r2SCAN+rVV10 run on Ba2GaTe (Cmcm, #63) finished: energy above the hull (EAH) = 67 meV/atom, cohesive energy of the solid = 3.73 eV per atom, Fermi-level density of states = 0.07 per eV per atom, bare linear specific-heat coefficient γ_b = 0.68 mJ/(mol K²), ρ_calc = 4.87 g/cm³, energy of formation including the spin-orbit interaction = -1.235 eV per atom
r2SCAN meta-GGA run on Mg2PRu2 (P4/mbm, #127) finished: energy above the hull (EAH) = 0.0 meV/atom, cohesive energy of the solid = 4.35 eV per atom, Fermi-level density of states = 0.27 per eV per atom, bare linear specific-heat coefficient γ_b = 3.20 mJ/(mol K²), ρ_calc = 5.98 g/cm³
r2SCAN meta-GGA run on AuO (C2/c, #15) finished: energy above the hull (EAH) = 4 meV/atom, cohesive energy of the solid = 3.25 eV per atom, Fermi-level density of states = 0.19 per eV per atom, bare linear specific-heat coefficient γ_b = 0.88 mJ/(mol K²), ρ_calc = 11.04 g/cm³, energy of formation including the spin-orbit interaction = -0.132 eV per atom
r2SCAN meta-GGA run on Pd2Y4Zn5 (P2/m, #10) finished: energy above the hull (EAH) = 128 meV/atom, cohesive energy of the solid = 3.41 eV per atom, Fermi-level density of states = 0.58 per eV per atom, bare linear specific-heat coefficient γ_b = 15.0 mJ/(mol K²), ρ_calc = 6.42 g/cm³
r2SCAN meta-GGA run on AmO7RaTa2 (Immm, #71) finished: energy above the hull (EAH) = 0.0 meV/atom, cohesive energy of the solid = 6.82 eV per atom, Fermi-level density of states = 0.31 per eV per atom, bare linear specific-heat coefficient γ_b = 7.9 mJ/(mol K²), ρ_calc = 9.59 g/cm³, energy of formation including the spin-orbit interaction = -3.217 eV per atom
r2SCAN meta-GGA run on Pd4Y (Imma, #74) finished: energy above the hull (EAH) = 36 meV/atom, cohesive energy of the solid = 4.78 eV per atom, Fermi-level density of states = 0.51 per eV per atom, bare linear specific-heat coefficient γ_b = 6.05 mJ/(mol K²), ρ_calc = 10.06 g/cm³
r2SCAN+rVV10 run on EuSn2Br6 (R-3m) finished: energy above the hull (EAH) = 58 meV/atom, cohesive energy of the solid = 3.30 eV per atom, Fermi-level density of states = 0.19 per eV per atom, bare linear specific-heat coefficient γ_b = 4.05 mJ/(mol K²), ρ_calc = 4.68 g/cm³, energy of formation including the spin-orbit interaction = -1.263 eV per atom
r2SCAN meta-GGA run on ordered Mg1.5Zn4.5Au (Immm, #71) finished: energy above the hull (EAH) = 90 meV/atom, cohesive energy of the solid = 1.93 eV per atom, Fermi-level density of states = 0.27 per eV per atom, bare linear specific-heat coefficient γ_b = 4.48 mJ/(mol K²), ρ_calc = 7.50 g/cm³, energy of formation including the spin-orbit interaction = -0.137 eV per atom
r2SCAN meta-GGA run on AlIr4Sc2Si3 (P-4m2, #115) finished: energy above the hull (EAH) = 84 meV/atom, cohesive energy of the solid = 6.44 eV per atom, Fermi-level density of states = 0.64 per eV per atom, bare linear specific-heat coefficient γ_b = 15.2 mJ/(mol K²), ρ_calc = 10.06 g/cm³, energy of formation including the spin-orbit interaction = -1.011 eV per atom
r2SCAN meta-GGA run on CoHfIr (Imma, #74) finished: energy above the hull (EAH) = 89 meV/atom, cohesive energy of the solid = 6.68 eV per atom, Fermi-level density of states = 0.47 per eV per atom, bare linear specific-heat coefficient γ_b = 3.30 mJ/(mol K²), ρ_calc = 15.59 g/cm³, energy of formation including the spin-orbit interaction = -0.628 eV per atom
r2SCAN meta-GGA run on LaPd3Si (Imma) finished: energy above the hull (EAH) = 83 meV/atom, cohesive energy of the solid = 5.01 eV per atom, Fermi-level density of states = 0.50 per eV per atom, bare linear specific-heat coefficient γ_b = 5.85 mJ/(mol K²), ρ_calc = 8.23 g/cm³
r2SCAN meta-GGA run on CuPdRh (P4/nmm, #129) finished: energy above the hull (EAH) = 77 meV/atom, cohesive energy of the solid = 4.48 eV per atom, Fermi-level density of states = 1.06 per eV per atom, bare linear specific-heat coefficient γ_b = 7.53 mJ/(mol K²), ρ_calc = 11.23 g/cm³